Simulation summary

We ran GGA-PBEsol on NbZrF6 (space group No. 225) and found that its cell volume is 564.4 Å³ and its number of atoms in the cell is 32. We ran r²SCAN on GaCoNa2O4 (space group No. 12) and found that its cell volume (Z = 2) is 155.9 Å³. When Hg2Gd6N (space group No. 123) is calculated with r²SCAN, the unit cell volume is 228.8 Å³ and the number of atoms in the cell is 9. We ran PET-OMat-S+D3(BJ) (machine-learned potential) on Al4GaBAs6 (space group No. 8) and found that its conventional cell volume (Z = 2) is 508.1 Å³. We ran MACE-MPA-0 (machine-learned potential) on ordered Ga0.2Al0.8Sb (space group No. 44) and found that its cell volume (20 atoms) is 597.7 Å³ and its volume per atom is 29.89 Å³. When Hf2LaKSe6 (space group No. 123) is calculated with GGA-PBEsol, the volume of the conventional unit cell (Z = 1) is 270.2 Å³ and the volume per atom is 27.02 Å³. We ran EAM (force field) on L10 PtNi and found that its conventional cell volume is 25.22 Å³, its number of atoms in the cell is 2 and its volume per atom is 12.61 Å³. When Cr2CN (space group No. 123) is calculated with GGA-PBEsol (remark: not the ground state), the conventional cell volume (4 atoms) is 33.49 Å³ and the volume per atom is 8.373 Å³. We ran r²SCAN on RhTiSr (space group No. 129) and found that its unit-cell volume is 158.5 Å³ and its number of atoms in the cell is 6. When TiLuO3 (space group No. 155) is calculated with r²SCAN, the unit cell volume (hexagonal axes) is 363.9 Å³, the number of atoms in the cell is 30 and the volume per atom is 12.13 Å³. When aluminum fluoride (space group No. 1) is calculated with r²SCAN, the unit cell volume (Z = 7) is 313.3 Å³ and the volume per atom is 11.19 Å³. When AlBNSb (space group No. 156) is calculated with MACE-MPA-0 (machine-learned potential), the cell volume is 59.32 Å³ and the number of atoms in the cell is 4. When YAu2GaAl (space group P4/nmm) is calculated with MS-B86bl, the conventional cell volume (10 atoms) is 195.5 Å³. We ran GGA-PBEsol on Pb4Ge3Sn (space group No. 35) and found that its cell volume is 525.5 Å³, its number of formula units Z is 2 and its volume per atom is 32.85 Å³. We ran r²SCAN on LaScGa (space group Cmcm) and found that its unit cell volume is 326.5 Å³, its number of formula units Z is 4 and its volume per atom is 27.21 Å³. We ran PET-OMat-S (machine-learned potential) on PbGa2 (space group No. 227) and found that its conventional cell volume is 574.1 Å³ and its number of atoms in the cell is 24. We ran WC on CaBa2S3 (space group No. 164) and found that its unit cell volume is 171.8 Å³, its number of formula units Z is 1 and its volume per atom is 28.64 Å³. We ran r²SCAN on V2Ta2CN (space group No. 8) and found that its volume of the unit cell (12 atoms) is 146.3 Å³ and its volume per atom is 12.19 Å³. We ran r2SCAN+U on BaLaCrTiO6 (space group F-43m) and found that its cell volume (40 atoms) is 488.8 Å³. When InPd3Mg2 (space group No. 166) is calculated with HSEsol, the conventional cell volume (hexagonal axes) is 319.8 Å³, the number of atoms in the cell is 18 and the volume per atom is 17.77 Å³. We ran GGA-PBEsol on Co4MnGe6 (space group No. 121) and found that its cell volume V is 311.7 Å³ and its number of atoms in the cell is 22. When Al3Ga2NiSc3 (space group No. 189) is calculated with SevenNet-l3i5 (machine-learned potential), the volume of the conventional unit cell (Z = 1) is 155.6 Å³. When Ta2YBaN5 (space group No. 123) is calculated with HSEsol, the cell volume is 122.6 Å³ and the number of formula units Z is 1. We ran r²SCAN on PuYS3 (space group No. 62) and found that its unit cell volume is 444.8 Å³ and its number of formula units Z is 4. We ran HSE on delafossite silver indium oxide (space group No. 166) and found that its cell volume (hexagonal axes) is 177.6 Å³ and its number of atoms in the cell is 12. We ran r2SCAN+rVV10 on PuLiBr4 (space group No. 10) and found that its unit cell volume (6 atoms) is 182.1 Å³. We ran HSE on SnZnNb4C2 (space group No. 187) and found that its unit cell volume (Z = 1) is 120.7 Å³. When ZnLa (space group No. 221) is calculated with GGA-PBEsol, the unit cell volume is 50.18 Å³, the number of atoms in the cell is 2 and the volume per atom is 25.09 Å³. We ran EAM (force field) on Cu5Co (space group No. 12) and found that its volume of the conventional unit cell is 140.5 Å³ and its number of formula units Z is 2. We ran HSE06+D3 on AuSCl (space group No. 14) and found that its unit-cell volume (Z = 4) is 287.5 Å³. When Ni4ScSi (space group No. 65) is calculated with r²SCAN, the volume of the conventional unit cell is 150.0 Å³ and the number of atoms in the cell is 12. We ran revPBE on TaWSiN (space group No. 25) and found that its unit cell volume (4 atoms) is 54.12 Å³.